Within GGA-PBEsol, Ge2WO5 (C2/m) is found to have a cell volume V of 476.9 Å³, a number of atoms in the cell of 32 and a volume per atom of 14.90 Å³.
ZnFe2Se4 (zinc iron selenide) (Fd-3m) was studied in GGA-PBE, where its unit cell volume (Z = 8) equals 1073 Å³.